Computed values

| Formula | Space group | Case | Method | Bulk modulus B [GPa] |
|---|---|---|---|---|
| VW$_2$Mo$_3$ | Cmmm | - | r2SCAN meta-GGA | 276 |
| ZrTiPtSe$_6$ | P3m1 | - | rVV10 | 41 |
| MnNiP | Pnma | - | r2SCAN meta-GGA | 138 |
| ScCo3Zn9 | C2/m | - | r2SCAN meta-GGA | 112 |
| ScHfCoCu | F$\bar{4}$3m | - | r2SCAN meta-GGA | 121 |
| MgRu$_2$Sb | Fm$\bar{3}$m | - | DFT (PBEsol) | 189 |
| AgSbO3 | C2/m | - | PET-OMAD-S (machine-learned potential) | 91 |
| GaPTe2 | R-3m | - | DFT (PBEsol) | 52 |
| SrAu$_2$Zn$_2$ | P4/nmm | - | MACE-MPA-0 (machine-learned potential) | 57 |
| Ta$_4$Nb$_3$Sn | P4/mmm | - | r2SCAN meta-GGA | 181 |
| V$_2$MoO$_8$ | Pmn2$_1$ | spin-unpolarized | r2SCAN+rVV10 | 91 |
| HfSi$_2$C$_3$ | Imm2 | - | SevenNet-0 (machine-learned potential) | 200 |